Computed values

Crystal & Symmetry & Case & Functional & Remark & Result \\
\hline
zinc-blende SiGe & F-43m & B on Si's site next to a vacancy of Ge, an ordered alloy & r²SCAN & B_Si–v_Ge(-1) can rearrange into a lower defect; B_Si(-1) can rearrange into a lower defect; v_Ge(0) can rearrange into a lower defect & E_bind (B_Si^{-} + V_Ge^{0} ⇌ (B_Si–V_Ge)^{-}, positive if bound) 0.15 eV \\
trigonal Mg4Zn4S7Se & P3m1, no. 156 & (10-10) biaxial strain, ε = +3% & r²SCAN & - & computed energy band gap 2.24 eV \\